Calculated properties

sodium copper phosphide (NaCu7P16) [No. 1] | r2SCAN | density 4.04 g/cm³ | energy above competing phases 41 meV/atom | cohesive energy 3.61 eV/atom
FeO4Se [No. 63] | r2SCAN+U | density 4.36 g/cm³
glassy Si-Al-O-N (cation ratio Si:Al = 59:41, N/(N+O) = 0.54) | r2SCAN+rVV10 (remark: a learned potential made the glass) | density 2.992 g/cm³ | Young's modulus 191.238 GPa | mean coordination of the cations 4.098 | mean bond length 1.759 Å | formation energy -1.981 eV/atom
vanadium germanide (VGe2) [No. 180] | r2SCAN | density 7.52 g/cm³ | energy above competing phases 95 meV/atom | cohesive energy 4.27 eV/atom | states at Fermi level 0.38 per eV per atom
Sr2Pd2FeRuGe4 [C222] | PBEsol | density 7.497 g/cm³ | mean distance to the nearest neighbour 2.581 Å | lattice constant a 5.897 Å | lattice constant b 10.65 Å | lattice constant c 5.895 Å | mean distance from Ru to its 4 nearest neighbours 2.486 Å
Li3NbS2Se2 [No. 9], Cc configuration, 67% heteroatomic pairs | HSE06 | density 2.371 g/cm³ | mean distance to the nearest neighbour 2.383 Å | lattice constant a 14.87 Å | lattice constant b 8.729 Å | lattice constant c 8.735 Å | β of the conventional cell 124.0 °
glassy SiSrAlOx (Si:Sr:Al = 37:37:26) | r2SCAN+rVV10 (remark: a learned potential made the glass) | density 3.41 g/cm³
glassy Ge–Sb–Te–Se (14 at.% Ge, 16 at.% Sb, 17 at.% Te and 53 at.% Se) | r2SCAN+rVV10 (remark: a learned potential made the glass) | density 4.885 g/cm³ | Young's modulus 17.299 GPa | mean coordination 2.503 | mean bond length 2.547 Å | formation energy -0.134 eV/atom